[MS-B86bl] ZrPt2SSe5 (P3m1, #156), +1.5% uniaxial deformation along [0001]: density of states within about 0.2 eV of the Fermi energy = 0.104 states/eV per atom
[SG4] V9Ir (C2/m): density of states within about 0.2 eV of the Fermi energy = 1.170 states/eV per atom
[r²SCAN] CaCuO2 (Cmmm, #65), 4 GPa: density of states within about 0.2 eV of the Fermi energy = 0.269 states/eV per atom
[LDA] Ti2V2CN (Imm2): density of states within about 0.2 eV of the Fermi energy = 0.513 states/eV per atom
[LDA] SnSTe (P6_3mc, #186): density of states within about 0.2 eV of the Fermi energy = 0.326 states/eV per atom
[HSE] LaTiSi (P4/nmm): density of states within about 0.2 eV of the Fermi energy = 0.906 states/eV per atom
[HSE] ZrPt5Cu2 (I4/mmm, #139): density of states within about 0.2 eV of the Fermi energy = 0.258 states/eV per atom, polycrystalline shear modulus in the Voigt-Reuss-Hill approximation = 76.66 GPa, E_VRH = 205.4 GPa, elastic tensor component C11 = 312.0 GPa, elastic tensor component C12 = 136.7 GPa, elastic tensor component C13 = 196.0 GPa
[mBEEF] PtCoCu2Al6 (P3m1, #156): density of states within about 0.2 eV of the Fermi energy = 0.227 states/eV per atom